First-principles data

WC-type niobium mononitride (P-6m2, No. 187) by DFT (PBE) → volume of the unit cell 21.73 Å³, number of atoms in the cell 2